{"formula": "Bi3GaO6", "sg": "Cmc21", "xc": "r2SCANh", "calculated lowest direct bandgap [eV]": 3.97, "calculated band gap in the presence of spin-orbit coupling [eV]": 3.08, "density ρ [g/cm3]": 8.52, "formation energy with respect to competing phases [meV per atom]": 69}
{"formula": "Li6MnFe(CO3)2(PO4)2", "sg": "No. 6", "xc": "r2SCAN+U", "calculated lowest direct bandgap [eV]": 3.61}
{"formula": "Na2AlF5", "sg": "No. 63", "xc": "HSE06", "calculated lowest direct bandgap [eV]": 8.75}
{"formula": "NiPO4", "sg": "P21/c", "xc": "HSE06", "calculated lowest direct bandgap [eV]": 3.05}
{"formula": "TlThF5", "sg": "P21/c", "xc": "HSE06", "calculated lowest direct bandgap [eV]": 5.91, "calculated band gap in the presence of spin-orbit coupling [eV]": 5.61}
{"formula": "TiSnS4", "sg": "No. 12", "xc": "HSE06", "calculated lowest direct bandgap [eV]": 1.26, "calculated band gap in the presence of spin-orbit coupling [eV]": 0.55, "calculated smallest direct gap including spin–orbit coupling (SOC) [eV]": 1.25}
{"formula": "Rb3K2TlBr6", "sg": "No. 12", "xc": "HSE06", "calculated lowest direct bandgap [eV]": 4.75, "calculated band gap in the presence of spin-orbit coupling [eV]": 4.46, "calculated smallest direct gap including spin–orbit coupling (SOC) [eV]": 4.46}
{"formula": "Pb2CuNpO8", "sg": "No. 12", "xc": "HSE06", "calculated lowest direct bandgap [eV]": 2.17}